Calculated properties

With r2SCAN+U, we obtain for Tl2Mn2O7 (space group Fd-3m) (at 300 K) a lattice thermal conductivity of 3.3 W/(m K), an isotopically pure lattice thermal conductivity of 3.3 W/(m K), a lattice thermal conductivity in 100 nm grains of 2.6 W/(m K), a lattice thermal diffusivity of 1.1 mm²/s, an isochoric heat capacity of 2.88 MJ/(m³ K) and a heat capacity weighted anharmonic linewidth percent of frequency of 3.4.

Calculations on Sr₃Al₂TiO₉ (space group P3̄m1, #164) with DFT-r2SCAN yield a colour CIELAB (L*) of 25, a colour CIELAB (a*) of 2, a colour CIELAB (b*) of -11 and a colour CIELAB (C*) of 11.